{"formula": "Cs₂Yb₂AsP", "sg": "P4mm, #99", "xc": "r²SCAN+rVV10", "reflectance at 450 nm [%]": 25, "reflectance at 550 nm [%]": 21, "reflectance at 633 nm [%]": 17, "reflectance at 650 nm [%]": 16}
{"formula": "Ba3InO", "sg": "Pm-3m", "xc": "TM", "density of states N(E) averaged over approximately E_F ± 0.2 eV [states/eV per atom]": 0.975}
{"formula": "SnₓCr₁₋ₓSe₂ (x = 0.952)", "sg": "P3̄m1, #164", "case": "randomly mixed alloy", "xc": "r²SCAN+rVV10", "mixing energy per atom (ΔE_mix) [meV/atom]": 6.7, "regular solution parameter Ω [eV per shared site]": 0.441, "net spin magnetization [μB/atom]": 0.04, "calculated density [g cm⁻³]": 5.85, "excess volume relative to Vegard's law [%]": -0.6}
{"formula": "Ca2Pd6SiB", "sg": "R-3m", "xc": "DFT (r2SCAN)", "formation energy [eV per atom]": -0.68}
{"formula": "lithium peroxide", "sg": "Pnma, #62", "case": "n-type conduction", "xc": "HSE06 with spin–orbit coupling", "S (900 K, doping 1e+18 cm⁻³) [μV K⁻¹]": -832, "S (900 K, doping 1e+19 cm⁻³) [μV K⁻¹]": -634, "S (900 K, doping 1e+20 cm⁻³) [μV K⁻¹]": -435, "S (900 K, doping 1e+21 cm⁻³) [μV K⁻¹]": -238}
{"formula": "Ca₂NiPaO₆", "sg": "C2/m, #12", "xc": "r²SCAN+U", "electron band mass [m₀]": 5.20}
{"formula": "ScTiO", "sg": "P4/nmm, #129", "xc": "rVV10", "remark": "without LO-TO splitting", "top zone-centre optical mode [1/cm]": 419}
{"formula": "strontium chromate", "sg": "I4₁/a, #88", "case": "V_Sr, in the growth that favours it most", "xc": "r²SCAN with HSE06 band edges", "E_f(q = +2, E_F = E_VBM) [eV]": 2.10, "E_f(q = 0, E_F = E_VBM) [eV]": 4.61, "E_f(q = -2, E_F = E_VBM) [eV]": 7.32}